DFT results

| compound | symmetry | method | result |
|---|---|---|---|
| Ni2P | Fm-3m, No. 225 | SevenNet-l3i5 (machine-learned potential) | conventional cell volume 145.3 Å³; number of formula units Z 4 |
| TaOsIr2 | P4/mmm, No. 123 | GGA-PBE | conventional cell volume (4 atoms) 60.36 Å³ |
| Li2CaRuF8 | Cmmm, No. 65 | r²SCAN | conventional cell volume (24 atoms) 295.9 Å³; volume per atom 12.33 Å³ |
| Mg2HgZnO4 | P4mm | PET-MAD-S 1.6 (machine-learned potential) | conventional cell volume 91.05 Å³; number of atoms in the cell 8 |
| Ga2OF4 | Cc, No. 9 | GGA-PBEsol | conventional cell volume (28 atoms) 301.0 Å³; volume per atom 10.75 Å³ |
| LaAgCdCl6 | P-3 | r2SCAN+rVV10 | conventional cell volume (18 atoms) 403.4 Å³; volume per atom 22.41 Å³ |
| KAlTe2 | I4/mcm, No. 140 | PET-MAD-S 1.6 (machine-learned potential) | conventional cell volume 519.6 Å³; number of formula units Z 4 |
| Na3Cd2SbO6 | C2/c, No. 15 | r²SCAN | conventional cell volume (48 atoms) 602.9 Å³ |
| CaCu4P2 | R-3m, No. 166 | GGA-PBEsol | conventional cell volume (hexagonal axes, Z = 3) 301.3 Å³; volume per atom 14.35 Å³ |
| NaZnHgGaO4 | I-4, No. 82 | HSE06 | conventional cell volume 220.7 Å³; number of atoms in the cell 16 |
| Cs4Sn2Te7 | C2/c, No. 15 | r2SCAN+rVV10 | conventional cell volume (Z = 4) 2369 Å³ |
| MoRu2Ir2Al4 | P3m1, No. 156 | SCAN | conventional cell volume (9 atoms) 148.0 Å³ |
| Rb2MgZn2S4 | C2/m, No. 12 | r²SCAN | conventional cell volume (18 atoms) 423.0 Å³ |
| FeCu3 | Cmcm | GGA-PBEsol | conventional cell volume (Z = 4) 183.5 Å³ |
| Na2HgF5 | P4/mmm, No. 123 | r²SCAN | conventional cell volume 141.2 Å³; number of atoms in the cell 8 |
| PbS3O10 | Pbcn, No. 60 | r²SCAN | conventional cell volume 768.9 Å³; number of formula units Z 4 |